First-principles data

At the r²SCAN level, Ti2NbIr in P42/mmc shows a total DOS at the Fermi energy calculated with SOC of 0.73 per eV per atom and a cohesive energy including spin-orbit coupling of 6.11 eV per atom. According to HSE, C18H16N2O4 in P-1 has a calculated direct band gap of 3.52 eV and a calculated E_gap with SO coupling of 3.40 eV. According to GGA-PBEsol, ordered In0.75Al0.25As0.25Sb0.75 in Pm has a bulk elastic modulus of 48 GPa. According to GGA-PBEsol, Ba2PbZr3O9 in C2 ((100)-plane biaxial strain: +2.4%) has a ΔE vs. the undeformed cell of 12.91 meV per atom and an avg. in-plane stress (+ = tension) of 5.900 GPa. According to r²SCAN, amorphous Co75Zr20P5 (remark: a learned potential made the glass; some cells are partly ordered) has an isochoric specific heat capacity from harmonic phonons at 100 K of 0.231 J/g·K, an isochoric specific heat capacity from harmonic phonons at 150 K of 0.300 J/g·K, an isochoric specific heat capacity from harmonic phonons at 200 K of 0.334 J/g·K, an isochoric specific heat capacity from harmonic phonons at 250 K of 0.353 J/g·K, an isochoric specific heat capacity from harmonic phonons at room temperature of 0.363 J/g·K and an isochoric specific heat capacity from harmonic phonons at 400 K of 0.374 J/g·K. According to HSE06 with spin–orbit coupling, holes in BaAgSeF in P4/nmm has a S (600 K, doping 1e+18 cm⁻³) of 609 μV/K, a S (600 K, doping 1e+19 cm⁻³) of 412 μV/K, a S (600 K, doping 1e+20 cm⁻³) of 222 μV/K and a S (600 K, doping 1e+21 cm⁻³) of 87 μV/K. At the r²SCAN+rVV10 level, ordered Hg0.5Cd0.25Zn0.25Se0.25S0.75 in Pmm2 shows a cell volume per atom of 24.5 A^3/atom. According to r²SCAN+rVV10 with HSE06 band edges, orthorhombic Pd3S(001)/monoclinic XeF3(010) (remark: this method failed a lab check: a barrier's change between two metals on one substrate) has an n-type Schottky barrier of 1.97 eV and a p-type Schottky barrier of 2.26 eV. According to r²SCAN, TiGeAs in I4mm has a cell volume per atom of 16.0 A^3/atom. At the r²SCAN level, Sc4Ru2PtSn in R-3m shows an ε″ (interband, 0.5 eV) of 76, an ε″ (interband, 0.75 eV) of 93, an ε″ (interband, 1 eV) of 49, an ε″ (interband, 1.25 eV) of 26, an ε″ (interband, 1.5 eV) of 16 and an ε″ (interband, 2 eV) of 9.8. At the r²SCAN level, Ti3CrAl2 in P-3m1 shows a magnetic moment of 0.00 Bohr magnetons per atom. According to r²SCAN, Fe31Si12 in P321 has a N_3d(EF) of Fe in states/(eV·Fe atom) of 0.72 and a N_3p(EF) of Si in states/(eV·Si atom) of 0.25. At the r²SCAN with HSE06 band edges level, a Si-on-Cu antisite defect (SiCu) in Cu2HgSiSe4 in Pmn2_1 (optimal growth conditions for forming the defect) (remark: further charges may be stable) shows a defect formation energy at mid-gap of 1.79 eV. According to HSE, Rb4VF6 in R-3c has a largest magnitude of the magnetisation integrated over one V-centred atomic sphere of 2.29 Bohr magnetons. At the r²SCAN+U+rVV10 level, FePdCl6 in C2/c shows a m*h (21° off [10−1]) of 17 m_e, a m*h (13° off [101]) of 24 m_e and a hole effective mass along [010] of 33 m_e. According to r²SCAN+U, ZnMnP2O7 in P2_1/c (evaluated at temperature T = 600 K) has a frequency ω at which the normalized cumulative κL reaches 50% of 57 1/cm and a frequency ω at which the normalized cumulative κL reaches 90% of 264 1/cm. At the r²SCAN+rVV10 level, C4H13Na5O16P2 in C2/c shows a shear modulus G of 16.5 GPa, an E of 43.5 GPa, a Poisson's ratio of 0.31, a crystal density of 2.10 g/cm^3, a B of 38.8 GPa and a universal elastic anisotropy index of 1.7. According to r²SCAN, PuAu2Si2 in I4/mmm has an average atomic basin volume of plutonium from Bader analysis of 20.9 Å3, an average atomic basin volume of gold from Bader analysis of 21.1 Å3 and an average atomic basin volume of silicon from Bader analysis of 15.2 Å3. At the r²SCAN level, Ti2AuAl in P4/mmm shows an ε″ (interband, 0.5 eV) of 33, an ε″ (interband, 0.75 eV) of 41, an ε″ (interband, 1 eV) of 28, an ε″ (interband, 1.25 eV) of 22, an ε″ (interband, 1.5 eV) of 19 and an ε″ (interband, 2 eV) of 14. At the r²SCAN level, Mg3In7 in C2/m shows a Drude plasma frequency of 7.55 eV, a r.m.s. Fermi speed of 11.6 ×10⁵ m/s, an interconnect figure of merit ρλ of 10.5 ×10⁻¹⁶ Ω m², a plasma frequency along the direction where it is lowest of 7.11 eV, an ωp,max of 7.82 eV and a best-axis ρλ of 9.77 ×10⁻¹⁶ Ω m². At the HSE level, an Ag-site vacancy (VAg) in monoclinic Ag2CO3 shows a (0/−) level relative to the valence band maximum of 0.11 eV and a (0/−) level's depth below the conduction band minimum of 1.77 eV. At the r²SCAN with spin–orbit coupling level, C8H8O5 in P-1 shows a r2SCAN Eg w/ SOC of 3.81 eV. According to HSE, MnCuGa in P6_3/mmc has a magnetic moment of 1.36 Bohr magnetons per atom. According to r²SCAN, La5Sn3C in P63/mcm has a 5d orbital population per La atom (occupied states) of 1.9, a 4f orbital population per La atom (occupied states) of 0.2, a barycentre of the filled part of the La 4f band referenced to the Fermi energy of -1.02 eV, a 5s orbital population per Sn atom (occupied states) of 1.4, a barycentre of the filled part of the Sn 5s band referenced to the Fermi energy of -6.70 eV and a 5p orbital population per Sn atom (occupied states) of 3.0. According to mBJ, VInAsF6 in P3 has a largest local magnetic moment (spin contribution) of 2.776 Bohr magnetons. According to r²SCAN, Tl4CdU3O12 in Im-3m has a ⟨q_Bader⟩(Tl) of 0.78 e, a ⟨q_Bader⟩(Cd) of 1.39 e, a ⟨q_Bader⟩(U) of 2.98 e and a ⟨q_Bader⟩(O) of -1.12 e. According to r²SCAN+SOC, the (11-20) face of YCuP in P-6m2 (5.8 Å thick film) has a vacuum work function of 3.78 eV. At the HSE level, F incorporated on the O sublattice (FO) in NbO2 in P2_1/c (atomic position 4e: 0.4, 0.2, 0.61) (remark: further charges may be stable) shows a (+/0) level relative to the valence band maximum of 1.17 eV and a (+/0) level's depth below the conduction band minimum of 0.01 eV. According to r²SCAN, Zr5TaGe4 in P4/m has a total DOS at the Fermi energy calculated with SOC of 0.60 per eV per atom. At the r²SCAN+U level, Fr2MnV2O6Br2 in Cmm2 shows an E_hull of 13 meV per atom, a crystal density of 4.74 g/cm^3 and a DFT+SOC formation energy of -2.203 eV per atom. At the r²SCAN level, orthorhombic Ni3Sb shows a Vzz(Sb) of -1.23 ×10²¹ V/m², an EFG asymmetry parameter η at the Sb site of 0.81, a Sb quadrupolar coupling magnitude of 16.1 MHz and a Sb NQR frequency ν_NQR (highest line) of 4.40 MHz. According to HSE, Ag3RhF7 in Cm has a calculated direct band gap of 0.40 eV.